formula	method	remark	result
interface between a-Sn0.6La0.4O1.8 and 4H-SiC	r2SCAN with hybrid band edges	a learned potential made the glass	VBO (hole barrier) 1.931 eV
monolayer PbI2/Ti2CCl2 interface	r2SCAN+rVV10 with HSE06 band edges	this method failed a lab check: a barrier's change between two contacts, against spectra	p-type SBH 1.835 eV
interface between a-Ti0.8Al0.2O1.9 and monolayer MoSe2	r2SCAN with hybrid band edges	a learned potential made the glass; this method failed its lab check	VBO (hole barrier) 2.815 eV
crystalline ZrN/a-HfSiO4 stack, interfacial oxygen 4.5 nm⁻²	r2SCAN with HSE06 band edges	a learned potential made the glass; doubtful	p-type SBH 4.278 eV
crystalline Os3Nb/a-Al2O3 stack, interfacial oxygen 2 nm⁻²	r2SCAN with HSE06 band edges	a learned potential made the glass; doubtful	p-type SBH 3.779 eV
NbSb on amorphous ZrO2	r2SCAN with HSE06 band edges	a learned potential made the glass; doubtful	p-type SBH 3.543 eV
monolayer BiOI/Pt3Sn(111) interface	r2SCAN+rVV10 with HSE06 band edges	this method failed a lab check: a barrier's change between two contacts, against spectra	p-type SBH 2.01 eV
amorphous Sc0.6B0.4O1.5 on 4H-SiC	r2SCAN with hybrid band edges	a learned potential made the glass	VBO (hole barrier) 2.576 eV
interface between a-Ca0.6Sr0.4O and GaN	r2SCAN with hybrid band edges	a learned potential made the glass	VBO (hole barrier) 0.538 eV
W3Ru on amorphous Al2O3	r2SCAN with HSE06 band edges	a learned potential made the glass; doubtful	p-type SBH 4.055 eV
amorphous Ta0.6Al0.4O1.8N0.2 on GaN	r2SCAN with hybrid band edges	a learned potential made the glass	VBO (hole barrier) 0.972 eV
crystalline PtV/a-HfO2 stack, interfacial oxygen 7 nm⁻²	r2SCAN with HSE06 band edges	a learned potential made the glass; doubtful	p-type SBH 2.841 eV
crystalline HfTi/a-ZrO2 stack, interfacial oxygen 2 nm⁻²	r2SCAN with HSE06 band edges	a learned potential made the glass; doubtful	p-type SBH 4.295 eV
amorphous Mg0.8Si0.2O0.73N0.31 on GaN	r2SCAN with hybrid band edges	a learned potential made the glass	VBO (hole barrier) 0.0830 eV
interface between a-Be2P2O7 and 4H-SiC	r2SCAN with hybrid band edges	a learned potential made the glass	VBO (hole barrier) 2.836 eV
Re3Ir/a-Al2O3 stack	r2SCAN with HSE06 band edges	a learned potential made the glass; doubtful	p-type SBH 3.947 eV